Sr₂CoAl₂O₆ (strontium cobalt aluminum oxide) (C2/m, No. 12) was studied in PBEsol+DMFT, where its largest screened d-shell local moment in the paramagnetic phase equals 2.877 μB and its largest instantaneous d-electron local moment equals 2.900 μB.

An oxygen vacancy defect in Cd₃As₂O₈ (P2₁/c, No. 14) (4e site, x = 0.12, y = 0.56, z = 0.11, in the growth limit that most favours the defect) was studied in r2SCAN with HSE06 band edges (remark: further charges may be stable), where its energy of formation for net charge +2 with the electron chemical potential at the VBM equals -3.83 eV, its energy of formation for net charge +1 with the electron chemical potential at the VBM equals -1.42 eV and its energy of formation for net charge 0 with the electron chemical potential at the VBM equals 0.25 eV.

InSc₃Cu₃Ba₃O₁₂ (I222, No. 23) was studied in r2SCAN+U, where its Vzz at the In nucleus equals 1.90 ×10²¹ V/m², its asymmetry parameter of the electric field gradient at In equals 0.70, its In quadrupolar coupling magnitude equals 35.4 MHz and its max. NQR freq. (In) equals 5.66 MHz.

Within r2SCAN with HSE06 band edges, a titanium-on-tin antisite in Ti₂SnO₆ (titanium tin oxide) (P3̄1m, No. 162) (under the most favorable growth conditions for the defect) (remark: further charges may be stable) is found to have an energy of formation for net charge +3 with the electron chemical potential at the VBM of -1.85 eV, an energy of formation for net charge +2 with the electron chemical potential at the VBM of -0.60 eV and an energy of formation for net charge 0 with the electron chemical potential at the VBM of 0.55 eV.

Within r2SCAN+rVV10, AgGe₅Te₆ (C2/m, No. 12) is found to have an E_f of -0.03 eV atom⁻¹.

CaC₁₈ (calcium carbide) (P6̄2m, No. 189) was studied in r2SCAN+rVV10, where its imaginary part of the dielectric constant due to interband transitions at 3 eV equals 2.3 and its imaginary part of the dielectric constant due to interband transitions at 5 eV equals 3.2.

Within r2SCAN+D3(BJ), LiAgGa2Se4 (I-4) is found to have a direction-averaged hole mass mh (harmonic mean) of 0.491 m_0.

Within r2SCAN+rVV10 shifted to the HSE06 gap, C11H12O6 (P-1) is found to have a long-wavelength refractive index of 1.73, an electronic part of the relative permittivity (εel) of 3.00, a refractive index at 589 nm of 1.78, a long-wavelength refractive-index anisotropy of 0.338, a birefringence at 589 nm of 0.406 and an Abbe's number of 19.